Computed values

At the DFT (r2SCAN) level, ZnAl2Se4 (zinc aluminum selenide) (No. 12) shows a density of 4.83 g/cm³, an energy above competing phases of 169 meV/atom and a cohesive energy of 3.50 eV/atom. As measured, ZnAl2Se4 (I-4) has a density of 4.37 g/cm³ (direct experimental density, not x-ray).